{"compound": "Cs3NaMo2O8(01-11) surface", "space_group": "P-3m1", "system": "outermost layer a half layer of Cs, subsurface O, from the bulk band edges", "method": "HSE06", "surface ionization energy [eV]": 6.3}
{"compound": "Sc2Zr2O7", "space_group": "C2/m", "system": "(010) surface, 4.4 Å film", "method": "HSE12", "surface ionization energy [eV]": 7.3}
{"compound": "LaAsP4", "space_group": "P2_1/m", "system": "free holes", "method": "HSE06 + spin-orbit coupling", "(S²σ/τ)_max at T = 300 K [×10¹⁰ W/(m K² s)]": 13, "(S²σ/τ)_max at T = 600 K [×10¹⁰ W/(m K² s)]": 28, "(S²σ/τ)_max at T = 900 K [×10¹⁰ W/(m K² s)]": 37}
{"compound": "Pd6AgGa", "space_group": "P4/mmm", "method": "r2SCAN", "worst-axis ρ0λ [×10⁻¹⁶ Ω m²]": 9.43}
{"compound": "RbK2InCl4", "space_group": "P2/m", "method": "TASK", "calculated lowest direct band-gap energy E_dir [eV]": 5.463}
{"compound": "zincblende SiGe", "space_group": "F-43m", "system": "substitutional gallium on the silicon site adjacent to substitutional antimony on the silicon site, an ordered alloy", "method": "HSE06", "total magnetic moment in charge state 0 [μ_B]": 0}
{"compound": "Ti4NbCo", "space_group": "P4/mmm", "system": "+2.25% shear strain between [001] and [100]", "method": "r2SCAN", "remark": "doubtful: two programs disagree under PBEsol", "max. atomic spin moment ms [μ_B]": 1.188}
{"compound": "InNbF6", "space_group": "R-3", "method": "GW (G0W0@r2SCAN)", "calculated band gap Eg [eV]": 6.1}
{"compound": "Ag3ZrCl7", "space_group": "Cm", "method": "r2SCAN+rVV10", "E_hull [meV atom⁻¹]": 49, "cohesive energy [eV atom⁻¹]": 3.55, "density [g cm⁻³]": 3.89}
{"compound": "CuAu6In3", "space_group": "R-3", "method": "r2SCAN", "Cu–Au nearest-neighbor distance [Å]": 2.60, "Au–In nearest-neighbor distance [Å]": 2.83}
{"compound": "SrMgAg5", "space_group": "I-4m2", "method": "r2SCAN", "formation enthalpy [eV atom⁻¹]": -0.2}
{"compound": "Sc4Ir2Ga", "space_group": "R-3m", "method": "r2SCAN", "plasma frequency ωp [eV]": 2.97, "√⟨v_F²⟩ [×10⁵ m/s]": 3.60, "bulk resistivity × electron mean free path [×10⁻¹⁶ Ω m²]": 20.6, "plasma frequency along the direction where it is lowest [eV]": 2.86, "maximum plasma frequency [eV]": 3.18, "product of resistivity and electron mean free path along the most favourable axis [×10⁻¹⁶ Ω m²]": 17.8}
{"compound": "Zn2MnO4", "space_group": "P4322", "system": "at 600 K", "method": "r2SCAN+U", "phonon thermal conductivity in the a direction inside one 100 nm grain [W/m-K]": 3.3, "b-axis lattice thermal conductivity of a single 100 nm grain [W/m-K]": 3.3, "lattice thermal conductivity along the c axis within a single 100 nm grain [W/m-K]": 3.5}
{"compound": "P21 HfZrO4(001) [ferroelectric hafnia (100)] on P42/mnm MnF2(100), fit 2", "method": "r2SCAN+rVV10", "work of separation (WoS) [J/m2]": 0.965, "minimum distance across the interface d_min [Å]": 2.06, "interface dipole potential step ΔV [eV]": -0.350}
{"compound": "Sc6MgZr", "space_group": "P4/mmm", "method": "r2SCAN", "shortest Sc–Sc bond length [Å]": 3.22, "Sc–Zr nearest-neighbor distance [Å]": 3.22, "Sc–Mg nearest-neighbor distance [Å]": 3.28}
{"compound": "AgZnPdF6", "space_group": "C2/c", "method": "r2SCAN", "largest spin magnetic moment in an atom-centered sphere [μ_B]": 0.64}
{"compound": "CoFe3(PO4)4", "space_group": "Pm", "method": "r2SCAN+U", "bulk modulus K [GPa]": 61}
{"compound": "MnCo2InC", "space_group": "P4/mmm", "method": "r2SCAN", "bulk modulus K [GPa]": 139}
{"compound": "MnCrNbO6", "space_group": "P4_2nm", "method": "r2SCAN+U", "2p-projected electron count per O site in the occupied bands": 4.9, "mean energy of the filled oxygen 2p states measured from the valence band edge [eV]": -3.38}
{"compound": "GdPSe2S2", "space_group": "P-1", "method": "r2SCAN+rVV10 shifted to the HSE06 gap", "calculated absorption onset energy minus bandgap [eV]": 0.40, "photon energy at which the direct absorption coefficient reaches 10 μm⁻¹ [eV]": 3.44, "optical absorption coefficient for vertical transitions at a wavelength of 589 nm [per μm]": 0.00, "ideal solar cell efficiency for a 0.5 μm thick absorber with direct absorption only [%]": 4.7}
{"compound": "Nb3Ru4Al", "space_group": "R-3m", "system": "on the lattice of Nb3Ru4In", "method": "PBEsol", "bulk modulus K [GPa]": 205}
{"compound": "Mg2CdZn3O6", "space_group": "Pm", "system": "neutral magnesium vacancy (site 1 of 2), 24-atom cell, from the pure elements", "method": "PET-OMat-S (machine-learned potential)", "formation enthalpy [eV]": 7.9}
{"compound": "SrZnZr2N4", "space_group": "Cmcm", "method": "r2SCAN", "E_hull [meV atom⁻¹]": 0.0, "cohesive energy [eV atom⁻¹]": 5.61, "density [g cm⁻³]": 6.13}
{"compound": "Sc5ZrC4", "space_group": "C2/m", "method": "r2SCAN", "shear modulus μ [GPa]": 86, "E [GPa]": 208}